Calculated properties

formula	space group	method	remark	excess enthalpy over a mechanical mixture of Fm-3m PbTe and Fm-3m PbS [meV atom⁻¹]
Pb4Te3S	Pm-3m, cubic	PET-OMAD-S (machine-learned potential)	doubtful: the cell and its end members may not have kept one structure	53.38